First-principles data

r2SCAN+rVV10 predicts that LuSi2NbO8 in No. 82 has a unit-cell volume of 233.2 Å³, a number of atoms in the cell of 24 and a volume per atom of 9.717 Å³.
r2SCAN+SOC predicts that YTiNbIr2 in No. 119 has a cell volume V of 198.1 Å³ and a number of atoms in the cell of 10.
r²SCAN gives SrMg2In4 in No. 139 a unit cell volume of 363.3 Å³, a number of formula units Z of 2 and a volume per atom of 25.95 Å³.
r²SCAN predicts that TiCoBi in F-43m has a volume of the conventional unit cell (12 atoms) of 214.8 Å³ and a volume per atom of 17.90 Å³.
r²SCAN predicts that ordered Hf0.8Zr0.2N in No. 166 has a unit cell volume (hexagonal axes) of 351.3 Å³, a number of atoms in the cell of 30 and a volume per atom of 11.71 Å³.
r2SCAN+rVV10 predicts that antiperovskite Sr3SbN in Pm-3m has a unit cell volume of 137.6 Å³ and a number of atoms in the cell of 5.
PET-OMAD-S (machine-learned potential) predicts that Sc2LiGa in No. 139 has a unit cell volume (Z = 2) of 148.2 Å³ and a volume per atom of 18.52 Å³.
r²SCAN gives W2IrCo2Si4 in P3m1 a volume of the unit cell of 131.0 Å³ and a number of formula units Z of 1.